DFT results

According to MACE-MPA-0 (machine-learned potential), monoclinic V3Se4 (C2/m) has a unit cell volume of 257.6 Å³ and a number of formula units Z of 2.